{"compound": "GaSe (gallium selenide)", "space_group": "#194", "method": "PBE+D3(BJ)", "volume of the conventional unit cell [Å³]": 82.01, "number of formula units Z": 2}
{"compound": "Ga4BAs3Sb2", "space_group": "Cm", "method": "MACE-MPA-0 (machine-learned potential)", "volume of the conventional unit cell [Å³]": 473.3, "number of atoms in the cell": 20, "volume per atom [Å³]": 23.66}
{"compound": "NbVW", "space_group": "#156", "method": "r2SCAN meta-GGA", "volume of the conventional unit cell [Å³]": 47.05, "number of atoms in the cell": 3, "volume per atom [Å³]": 15.68}
{"compound": "KHg2-type SrAl2", "method": "DFT-LDA", "volume of the conventional unit cell [Å³]": 283.5, "number of atoms in the cell": 12}
{"compound": "Pb3ZnTe4", "space_group": "#12", "method": "GFN1-xTB (tight binding)", "volume of the conventional unit cell (16 atoms) [Å³]": 460.6}
{"compound": "Ba2PdO4", "space_group": "#65", "method": "MACE-MPA-0 (machine-learned potential)", "volume of the conventional unit cell (14 atoms) [Å³]": 283.1, "volume per atom [Å³]": 20.22}
{"compound": "CsMoO3", "space_group": "P21/m", "method": "DFT (PBEsol)", "volume of the conventional unit cell (Z = 2) [Å³]": 241.6}
{"compound": "SnPtSe4", "space_group": "#15", "method": "optB88-vdW", "volume of the conventional unit cell (24 atoms) [Å³]": 596.7}
{"compound": "Pd7Tl", "space_group": "#225", "method": "HSE06 hybrid DFT", "volume of the conventional unit cell (Z = 4) [Å³]": 501.6}
{"compound": "YGa3N4", "space_group": "#221", "method": "r2SCAN meta-GGA", "volume of the conventional unit cell (8 atoms) [Å³]": 88.88}
{"compound": "GaAlNP", "space_group": "#156", "method": "DFT (PBEsol)", "volume of the conventional unit cell [Å³]": 121.5, "number of atoms in the cell": 8}
{"compound": "Ga4Cr2O9", "space_group": "#165", "method": "r2SCAN+U", "volume of the conventional unit cell [Å³]": 290.4, "number of formula units Z": 2}